PET-OMATPES (a learned potential that was trained on r2SCAN), at its own relaxed structure and not DFT's predicts that α-SnO has a conventional cell volume of 70.80 Å³ and a number of atoms in the cell of 4.
r²SCAN predicts that tetragonal Pt<sub>2</sub>SeS in P-4m2 has a cell volume of 80.44 Å³ and a number of atoms in the cell of 4.
PET-OMAD-S (machine-learned potential) predicts that orthorhombic BaSnZnSb<sub>2</sub> in Cmc2<sub>1</sub> has a cell volume V (Z = 4) of 594.5 Å³.
r2SCAN+D3(BJ)-ATM predicts that tetragonal AuIn in I4<sub>1</sub>/amd has a cell volume V of 160.4 Å³, a number of formula units Z of 4 and a volume per atom of 20.05 Å³.
BLYP gives cubic TiBr<sub>4</sub> (remark: it relaxed far from the starting structure) a conventional cell volume (Z = 8) of 8780 Å³.
PET-MAD-S 1.6 (machine-learned potential) predicts that orthorhombic Sn<sub>4</sub>SSe<sub>3</sub> in Pmmm has a unit cell volume of 214.1 Å³, a number of formula units Z of 1 and a volume per atom of 26.76 Å³.
MACE-MPA-0 (machine-learned potential) gives monoclinic TiNbGe<sub>2</sub>Si<sub>2</sub> in C2 a unit cell volume of 183.9 Å³, a number of atoms in the cell of 12 and a volume per atom of 15.33 Å³.
HSE gives tetragonal AgCuCdSnSe<sub>4</sub> in I-4 a unit cell volume (16 atoms) of 423.8 Å³ and a volume per atom of 26.49 Å³.
r²SCAN gives tetragonal Ta<sub>5</sub>Mo<sub>4</sub>Pt in P4/mmm a unit-cell volume (10 atoms) of 167.1 Å³.
PET-OMat-S (machine-learned potential) gives Ga3AlSb4 in R3m a volume of the unit cell (hexagonal axes) of 721.6 Å³ and a number of formula units Z of 3.
r²SCAN predicts that tetragonal LaBi<sub>2</sub>O<sub>4</sub>Te in P4/mmm has a unit cell volume (Z = 1) of 160.5 Å³.
r²SCAN gives triclinic BiHgSn<sub>2</sub>F<sub>4</sub> in P-1 a volume of the unit cell (Z = 2) of 352.3 Å³.
HISS gives cubic Mn<sub>3</sub>Ga in Fm-3m a volume of the unit cell (Z = 4) of 264.2 Å³.
GFN1-xTB (tight binding) gives orthorhombic PbGe<sub>11</sub> in C222 a unit cell volume (Z = 2) of 612.9 Å³ and a volume per atom of 25.54 Å³.
r2SCAN+rVV10 gives orthorhombic Tl<sub>2</sub>AgBr<sub>2</sub>Cl in Cmc2<sub>1</sub> a unit cell volume (24 atoms) of 742.6 Å³.
GGA-PBE predicts that rhombohedral Zr<sub>3</sub>TiN<sub>4</sub> in R-3m has a cell volume V (hexagonal axes) of 276.1 Å³ and a number of formula units Z of 3.
revTPSS gives hexagonal VPb<sub>2</sub> in P6<sub>2</sub>22 a unit cell volume (Z = 3) of 199.9 Å³.
r²SCAN predicts that tetragonal EuHCl in P4/nmm has a unit cell volume (Z = 2) of 111.6 Å³.
PET-OMAD-S (machine-learned potential) gives Zn3STe2 in F222 a unit cell volume (Z = 4) of 596.8 Å³ and a volume per atom of 24.86 Å³.
PET-OMat-S (machine-learned potential) predicts that NaAgBaMnV2O8 in P3m1 has a volume of the unit cell (14 atoms) of 206.1 Å³ and a volume per atom of 14.72 Å³.
r²SCAN gives CaRuIrSi2 in I-4m2 a cell volume (10 atoms) of 167.7 Å³ and a volume per atom of 16.77 Å³.
PET-OMat-S (machine-learned potential) gives Cs2LiLuCl6 in Fm-3m a unit-cell volume of 1168 Å³ and a number of formula units Z of 4.
HSE predicts that K2NiF4-type Ca<sub>2</sub>SiO<sub>4</sub> in I4/mmm has a unit cell volume (Z = 2) of 148.5 Å³ and a volume per atom of 10.61 Å³.
MACE-MPA-0 (machine-learned potential) predicts that orthorhombic ZrMoSi<sub>4</sub>C<sub>6</sub> in Pmm2 has a volume of the conventional unit cell (12 atoms) of 140.2 Å³ and a volume per atom of 11.69 Å³.